DFT results

PdSnS in P213; DFT (r2SCAN) (remark: signs depend on the cell's orientation); piezoelectric modulus e14 -0.06 C/m²
laffittite (AgHgAsS3); DFT (r2SCAN) (remark: signs depend on the cell's orientation); piezoelectric modulus e31 -0.18 C/m²; piezoelectric modulus e32 0.15 C/m²; piezoelectric modulus e33 -0.30 C/m²; piezoelectric modulus e35 0.36 C/m²
Ni2FeGeO6 in P1; r²SCAN+U and HSE06 (remark: signs depend on the cell's orientation); piezoelectric modulus e21 0.38 C/m²; piezoelectric modulus e22 -0.79 C/m²; piezoelectric modulus e23 -0.10 C/m²; piezoelectric modulus e24 0.59 C/m²; piezoelectric modulus e25 -0.06 C/m²; piezoelectric modulus e26 -0.04 C/m²
terbium calcium oxyborate in Cm; DFT (r2SCAN) (remark: signs depend on the cell's orientation); piezoelectric modulus e31 0.39 C/m²; piezoelectric modulus e32 0.53 C/m²; piezoelectric modulus e33 -0.16 C/m²; piezoelectric modulus e35 -0.09 C/m²
ammonium beryllium phosphate in Pna21; DFT (r2SCAN) (remark: signs depend on the cell's orientation); piezoelectric modulus e15 0.15 C/m²; piezoelectric modulus e24 0.20 C/m²; piezoelectric modulus e31 0.19 C/m²; piezoelectric modulus e32 0.35 C/m²; piezoelectric modulus e33 0.06 C/m²
vanadium(V) oxide in Cc; DFT (r2SCAN) (remark: signs depend on the cell's orientation); piezoelectric modulus e31 -0.20 C/m²; piezoelectric modulus e32 -0.12 C/m²; piezoelectric modulus e33 -0.70 C/m²; piezoelectric modulus e35 -0.22 C/m²
Ba2SrBi2 in Cmc21; r²SCAN+rVV10 and r²SCAN (remark: signs depend on the cell's orientation); piezoelectric modulus e15 0.20 C/m²; piezoelectric modulus e24 -0.02 C/m²; piezoelectric modulus e31 0.31 C/m²; piezoelectric modulus e32 -0.24 C/m²; piezoelectric modulus e33 0.38 C/m²
ZnIn2TeS3 in P1; r²SCAN+rVV10 and r²SCAN (remark: signs depend on the cell's orientation); piezoelectric modulus e31 -0.01 C/m²; piezoelectric modulus e32 0.07 C/m²; piezoelectric modulus e33 0.05 C/m²; piezoelectric modulus e34 -0.05 C/m²; piezoelectric modulus e35 -0.06 C/m²; piezoelectric modulus e36 0.27 C/m²
indium monotelluride in R3m; r²SCAN+rVV10 and r²SCAN (remark: signs depend on the cell's orientation); piezoelectric modulus e15 0.05 C/m²; piezoelectric modulus e22 -0.02 C/m²; piezoelectric modulus e31 0.02 C/m²; piezoelectric modulus e33 0.05 C/m²
BaCaMgSbAs in Cmc21; r²SCAN+rVV10 and r²SCAN (remark: signs depend on the cell's orientation); piezoelectric modulus e15 0.14 C/m²; piezoelectric modulus e24 0.24 C/m²; piezoelectric modulus e31 -0.02 C/m²; piezoelectric modulus e32 0.23 C/m²; piezoelectric modulus e33 -0.02 C/m²
SrLaCrO4 in I4mm; r²SCAN+U and HSE06 (remark: signs depend on the cell's orientation); piezoelectric modulus e15 0.38 C/m²; piezoelectric modulus e31 0.16 C/m²; piezoelectric modulus e33 -0.56 C/m²
ordered In0.75Al0.25Sb in P-43m; r²SCAN+rVV10 and r²SCAN (remark: signs depend on the cell's orientation); piezoelectric modulus e14 -0.10 C/m²
BaAg2SnTeSe3 in P1; r²SCAN+rVV10 and r²SCAN (remark: signs depend on the cell's orientation); piezoelectric modulus e11 0.35 C/m²; piezoelectric modulus e12 -0.04 C/m²; piezoelectric modulus e13 0.05 C/m²; piezoelectric modulus e14 -0.05 C/m²; piezoelectric modulus e15 -0.06 C/m²; piezoelectric modulus e16 -0.06 C/m²
stannite-type copper zinc silicon sulfide; DFT (r2SCAN) (remark: signs depend on the cell's orientation); piezoelectric modulus e14 -0.12 C/m²; piezoelectric modulus e36 -0.08 C/m²
ordered BaTe0.5Se2.5 in Cm; r²SCAN+rVV10 and r²SCAN (remark: signs depend on the cell's orientation); piezoelectric modulus e11 -0.04 C/m²; piezoelectric modulus e12 -0.02 C/m²; piezoelectric modulus e13 0.03 C/m²; piezoelectric modulus e15 0.09 C/m²; piezoelectric modulus e24 -0.17 C/m²; piezoelectric modulus e26 0.07 C/m²
AgAlSiO4 in I-4; DFT (r2SCAN) (remark: signs depend on the cell's orientation); piezoelectric modulus e14 -0.20 C/m²; piezoelectric modulus e15 -0.09 C/m²; piezoelectric modulus e31 -0.18 C/m²; piezoelectric modulus e36 -0.22 C/m²
Zn3SeS2 in Cc; DFT (r2SCAN) (remark: signs depend on the cell's orientation); piezoelectric modulus e11 0.07 C/m²; piezoelectric modulus e12 -0.07 C/m²; piezoelectric modulus e13 0.00 C/m²; piezoelectric modulus e15 0.04 C/m²; piezoelectric modulus e24 0.05 C/m²; piezoelectric modulus e26 -0.07 C/m²
CuCr4TiSe8 in F-43m; r²SCAN+U and HSE06 (remark: signs depend on the cell's orientation); piezoelectric modulus e14 0.26 C/m²
WOF3 in P212121; r²SCAN+U and HSE06 (remark: signs depend on the cell's orientation); piezoelectric modulus e14 -0.09 C/m²; piezoelectric modulus e25 -0.11 C/m²; piezoelectric modulus e36 0.04 C/m²
ordered Mg0.25Hg0.75Te in P-43m; r²SCAN+rVV10 and r²SCAN (remark: signs depend on the cell's orientation); piezoelectric modulus e14 0.10 C/m²
BaAs2 in Pc; r²SCAN+rVV10 and r²SCAN (remark: signs depend on the cell's orientation); piezoelectric modulus e31 -0.11 C/m²; piezoelectric modulus e32 -0.09 C/m²; piezoelectric modulus e33 0.22 C/m²; piezoelectric modulus e35 0.17 C/m²
zincblende manganese selenide; r²SCAN and HSE06 (remark: signs depend on the cell's orientation); piezoelectric modulus e14 0.08 C/m²
RbCu2TaSe4 in Ama2; r²SCAN+rVV10 and r²SCAN (remark: signs depend on the cell's orientation); piezoelectric modulus e15 0.18 C/m²; piezoelectric modulus e24 0.02 C/m²; piezoelectric modulus e31 0.04 C/m²; piezoelectric modulus e32 0.00 C/m²; piezoelectric modulus e33 0.08 C/m²
germanium selenide in R3m; DFT (r2SCAN) (remark: signs depend on the cell's orientation); piezoelectric modulus e15 1.32 C/m²; piezoelectric modulus e22 -1.08 C/m²; piezoelectric modulus e31 -0.25 C/m²; piezoelectric modulus e33 1.72 C/m²
ordered Ba0.5Sr1.5Ge in Pmc21; DFT (r2SCAN) (remark: signs depend on the cell's orientation); piezoelectric modulus e15 0.30 C/m²; piezoelectric modulus e24 -0.07 C/m²; piezoelectric modulus e31 0.07 C/m²; piezoelectric modulus e32 -0.20 C/m²; piezoelectric modulus e33 0.23 C/m²
CsTi3O(PO4)(P2O7)2 in Cm; DFT (r2SCAN) (remark: signs depend on the cell's orientation); piezoelectric modulus e31 -0.08 C/m²; piezoelectric modulus e32 -0.02 C/m²; piezoelectric modulus e33 -0.03 C/m²; piezoelectric modulus e35 -0.12 C/m²
KCu2TaSe4 in Ama2; r²SCAN+rVV10 and r²SCAN (remark: signs depend on the cell's orientation); piezoelectric modulus e15 0.34 C/m²; piezoelectric modulus e24 0.06 C/m²; piezoelectric modulus e31 0.05 C/m²; piezoelectric modulus e32 0.01 C/m²; piezoelectric modulus e33 0.12 C/m²
ZnCrSF5 in P1; r²SCAN+U and HSE06 (remark: signs depend on the cell's orientation); piezoelectric modulus e11 -0.07 C/m²; piezoelectric modulus e12 -0.18 C/m²; piezoelectric modulus e13 -0.11 C/m²; piezoelectric modulus e14 0.10 C/m²; piezoelectric modulus e15 -0.02 C/m²; piezoelectric modulus e16 0.09 C/m²
ZnInGaTe2Se2 in P1; r²SCAN+rVV10 and r²SCAN (remark: signs depend on the cell's orientation); piezoelectric modulus e31 -0.04 C/m²; piezoelectric modulus e32 0.04 C/m²; piezoelectric modulus e33 -0.01 C/m²; piezoelectric modulus e34 0.01 C/m²; piezoelectric modulus e35 -0.04 C/m²; piezoelectric modulus e36 0.17 C/m²
Na2ZnSi3O8 in P21; DFT (r2SCAN) (remark: signs depend on the cell's orientation); piezoelectric modulus e14 -0.07 C/m²; piezoelectric modulus e16 0.01 C/m²; piezoelectric modulus e21 0.08 C/m²; piezoelectric modulus e22 -0.11 C/m²; piezoelectric modulus e23 -0.05 C/m²; piezoelectric modulus e25 -0.06 C/m²
defect chalcopyrite ZnGa2S4 in I-4; DFT (r2SCAN) (remark: signs depend on the cell's orientation); piezoelectric modulus e14 0.11 C/m²; piezoelectric modulus e15 0.01 C/m²; piezoelectric modulus e31 0.00 C/m²; piezoelectric modulus e36 0.15 C/m²
AuIn5Te8 in C2; r²SCAN+rVV10 and r²SCAN (remark: signs depend on the cell's orientation); piezoelectric modulus e34 0.16 C/m²; piezoelectric modulus e36 -0.02 C/m²